{"compound": "Rh4HfSc5", "space_group": "No. 123", "method": "r2SCAN", "Sc 3d projected DOS at the Fermi level (states/eV per Sc atom)": 0.42, "Hf 5d projected DOS at the Fermi level (states/eV per Hf atom)": 1.10, "Rh 4d projected DOS at the Fermi level (states/eV per Rh atom)": 0.25}
{"compound": "Ag2PtCa3", "space_group": "No. 65", "method": "r2SCAN", "Ca 3d projected DOS at the Fermi level (states/eV per Ca atom)": 0.65, "Pt 5d projected DOS at the Fermi level (states/eV per Pt atom)": 0.11, "Ag 4d projected DOS at the Fermi level (states/eV per Ag atom)": 0.025}
{"compound": "SnIn2Au7Sb2", "space_group": "No. 12", "method": "r2SCAN", "Au 5d projected DOS at the Fermi level (states/eV per Au atom)": 0.084, "In 5s projected DOS at the Fermi level (states/eV per In atom)": 0.089, "In 5p projected DOS at the Fermi level (states/eV per In atom)": 0.31, "Sn 5s projected DOS at the Fermi level (states/eV per Sn atom)": 0.084, "Sn 5p projected DOS at the Fermi level (states/eV per Sn atom)": 0.61, "Sb 5s projected DOS at the Fermi level (states/eV per Sb atom)": 0.033}
{"compound": "Al3VHf2", "space_group": "No. 194", "method": "r2SCAN", "Hf 5d projected DOS at the Fermi level (states/eV per Hf atom)": 0.36, "V 3d projected DOS at the Fermi level (states/eV per V atom)": 0.45, "Al 3p projected DOS at the Fermi level (states/eV per Al atom)": 0.073}
{"compound": "ZnTi5", "space_group": "No. 189", "method": "r2SCAN", "Ti 3d projected DOS at the Fermi level (states/eV per Ti atom)": 0.50, "Zn 3d projected DOS at the Fermi level (states/eV per Zn atom)": 0.011}
{"compound": "SnPd6Ti", "space_group": "No. 123", "method": "r2SCAN", "Ti 3d projected DOS at the Fermi level (states/eV per Ti atom)": 0.43, "Pd 4d projected DOS at the Fermi level (states/eV per Pd atom)": 0.11, "Sn 5s projected DOS at the Fermi level (states/eV per Sn atom)": 0.019, "Sn 5p projected DOS at the Fermi level (states/eV per Sn atom)": 0.36}
{"compound": "AuPtMgY", "space_group": "No. 216", "method": "r2SCAN", "Y 4d projected DOS at the Fermi level (states/eV per Y atom)": 0.86, "Pt 5d projected DOS at the Fermi level (states/eV per Pt atom)": 0.21, "Au 5d projected DOS at the Fermi level (states/eV per Au atom)": 0.071}
{"compound": "Pt3Pd4V", "space_group": "No. 71", "method": "r2SCAN", "V 3d projected DOS at the Fermi level (states/eV per V atom)": 1.50, "Pd 4d projected DOS at the Fermi level (states/eV per Pd atom)": 0.87, "Pt 5d projected DOS at the Fermi level (states/eV per Pt atom)": 0.83}
{"compound": "Ga2NiSr", "space_group": "No. 63", "method": "r2SCAN", "Sr 4d projected DOS at the Fermi level (states/eV per Sr atom)": 0.43, "Ni 3d projected DOS at the Fermi level (states/eV per Ni atom)": 0.46, "Ga 4s projected DOS at the Fermi level (states/eV per Ga atom)": 0.046, "Ga 4p projected DOS at the Fermi level (states/eV per Ga atom)": 0.41}
{"compound": "Ga8Pd2Ni", "space_group": "No. 12", "method": "r2SCAN", "Ni 3d projected DOS at the Fermi level (states/eV per Ni atom)": 0.24, "Pd 4d projected DOS at the Fermi level (states/eV per Pd atom)": 0.15, "Ga 4s projected DOS at the Fermi level (states/eV per Ga atom)": 0.072, "Ga 4p projected DOS at the Fermi level (states/eV per Ga atom)": 0.20}
{"compound": "Zn2Nb Laves phase", "method": "r2SCAN", "Nb 4d projected DOS at the Fermi level (states/eV per Nb atom)": 0.58, "Zn 3d projected DOS at the Fermi level (states/eV per Zn atom)": 0.010}
{"compound": "La5SnTe4", "space_group": "I4/m", "method": "r2SCAN+rVV10", "La 5d projected DOS at the Fermi level (states/eV per La atom)": 0.76, "La 4f projected DOS at the Fermi level (states/eV per La atom)": 0.16, "Sn 5s projected DOS at the Fermi level (states/eV per Sn atom)": 0.005, "Sn 5p projected DOS at the Fermi level (states/eV per Sn atom)": 0.19, "Te 5s projected DOS at the Fermi level (states/eV per Te atom)": 0.003, "Te 5p projected DOS at the Fermi level (states/eV per Te atom)": 0.065}
{"compound": "Pd2CoSc8", "space_group": "No. 12", "method": "r2SCAN", "Sc 3d projected DOS at the Fermi level (states/eV per Sc atom)": 0.86, "Co 3d projected DOS at the Fermi level (states/eV per Co atom)": 0.23, "Pd 4d projected DOS at the Fermi level (states/eV per Pd atom)": 0.12}
{"compound": "In3Cu", "space_group": "No. 62", "method": "r2SCAN", "Cu 3d projected DOS at the Fermi level (states/eV per Cu atom)": 0.086, "In 5s projected DOS at the Fermi level (states/eV per In atom)": 0.13, "In 5p projected DOS at the Fermi level (states/eV per In atom)": 0.27}
{"compound": "Ir2Sr2Ge", "space_group": "No. 15", "method": "r2SCAN", "Sr 4d projected DOS at the Fermi level (states/eV per Sr atom)": 0.14, "Ir 5d projected DOS at the Fermi level (states/eV per Ir atom)": 0.19, "Ge 4s projected DOS at the Fermi level (states/eV per Ge atom)": 0.015, "Ge 4p projected DOS at the Fermi level (states/eV per Ge atom)": 0.19}
{"compound": "PuPtPb2O6", "space_group": "No. 12", "method": "r2SCAN+U", "Pb 6s projected DOS at the Fermi level (states/eV per Pb atom)": 0.027, "Pb 6p projected DOS at the Fermi level (states/eV per Pb atom)": 0.024, "Pt 5d projected DOS at the Fermi level (states/eV per Pt atom)": 0.40, "Pu 6d projected DOS at the Fermi level (states/eV per Pu atom)": 0.010, "Pu 5f projected DOS at the Fermi level (states/eV per Pu atom)": 0.10, "O 2p projected DOS at the Fermi level (states/eV per O atom)": 0.075}
{"compound": "ZrNb2Mo", "space_group": "P4/mmm", "method": "r2SCAN", "Zr 4d projected DOS at the Fermi level (states/eV per Zr atom)": 1.07, "Nb 4d projected DOS at the Fermi level (states/eV per Nb atom)": 1.08, "Mo 4d projected DOS at the Fermi level (states/eV per Mo atom)": 0.64}
{"compound": "Fe3Ni3Ir2", "space_group": "Immm", "method": "r2SCAN", "Fe 3d projected DOS at the Fermi level (states/eV per Fe atom)": 0.72, "Ni 3d projected DOS at the Fermi level (states/eV per Ni atom)": 0.67, "Ir 5d projected DOS at the Fermi level (states/eV per Ir atom)": 1.13}
{"compound": "In3Cu2NiZr2Sc", "space_group": "No. 38", "method": "r2SCAN", "Sc 3d projected DOS at the Fermi level (states/eV per Sc atom)": 0.61, "Zr 4d projected DOS at the Fermi level (states/eV per Zr atom)": 1.09, "Ni 3d projected DOS at the Fermi level (states/eV per Ni atom)": 0.27, "Cu 3d projected DOS at the Fermi level (states/eV per Cu atom)": 0.16, "In 5s projected DOS at the Fermi level (states/eV per In atom)": 0.010, "In 5p projected DOS at the Fermi level (states/eV per In atom)": 0.16}
{"compound": "TcGaSr2O6", "space_group": "No. 225", "method": "r2SCAN", "Sr 4d projected DOS at the Fermi level (states/eV per Sr atom)": 0.043, "Ga 4s projected DOS at the Fermi level (states/eV per Ga atom)": 0.001, "Ga 4p projected DOS at the Fermi level (states/eV per Ga atom)": 0.015, "Tc 4d projected DOS at the Fermi level (states/eV per Tc atom)": 1.57, "O 2p projected DOS at the Fermi level (states/eV per O atom)": 0.22}
{"compound": "Ni5Si", "space_group": "No. 38", "method": "r2SCAN", "Ni 3d projected DOS at the Fermi level (states/eV per Ni atom)": 1.11, "Si 3p projected DOS at the Fermi level (states/eV per Si atom)": 0.18}
{"compound": "Bi2InSe4", "space_group": "R-3m", "method": "r2SCAN+rVV10", "Bi 6s projected DOS at the Fermi level (states/eV per Bi atom)": 0.060, "Bi 6p projected DOS at the Fermi level (states/eV per Bi atom)": 0.54, "In 5s projected DOS at the Fermi level (states/eV per In atom)": 1.75, "In 5p projected DOS at the Fermi level (states/eV per In atom)": 0.020, "Se 4p projected DOS at the Fermi level (states/eV per Se atom)": 0.65}
{"compound": "VPt9Ga2", "space_group": "P4/mmm", "method": "r2SCAN", "V 3d projected DOS at the Fermi level (states/eV per V atom)": 0.86, "Pt 5d projected DOS at the Fermi level (states/eV per Pt atom)": 0.71, "Ga 4s projected DOS at the Fermi level (states/eV per Ga atom)": 0.044, "Ga 4p projected DOS at the Fermi level (states/eV per Ga atom)": 0.12}
{"compound": "Pt9Y2Ge", "space_group": "No. 123", "method": "r2SCAN", "Y 4d projected DOS at the Fermi level (states/eV per Y atom)": 0.12, "Pt 5d projected DOS at the Fermi level (states/eV per Pt atom)": 0.60, "Ge 4s projected DOS at the Fermi level (states/eV per Ge atom)": 0.005, "Ge 4p projected DOS at the Fermi level (states/eV per Ge atom)": 0.072}